Computed values

FeIr4 in I4/m
functional: r2SCAN
G: 177 GPa
Young's modulus E: 449 GPa
Poisson's ratio (μ): 0.27
ρ: 19.8 g/cm3
hydrostatic bulk modulus: 320 GPa
Ranganathan–Ostoja-Starzewski anisotropy index: 0.44

Cu2InAlSe2S2 in C2
functional: r2SCAN
remark: signs depend on the cell's orientation
NLO coefficient d14: 21.6 pm/V
NLO coefficient d23: 16.0 pm/V
NLO coefficient d22: 10.5 pm/V
NLO coefficient d16: 3.68 pm/V

YbBi2O4Cl in P4/mmm
functional: r2SCAN
V_zz at the Bi nucleus: -27.4 ×10²¹ V/m²
η_Q(Bi): 0.00
size of the Bi NMR quadrupolar coupling C_Q: 279 MHz
highest nuclear quadrupole resonance frequency of bismuth: 46.6 MHz
V_zz at the O nucleus: 5.78 ×10²¹ V/m²
η_Q(O): 0.93

alpha-quartz SiO2 in P3_221, complex formed by Al on the Si site and S on the O site
functional: HSE06
remark: shallow levels aren't counted
most negative stable charge state: -1 e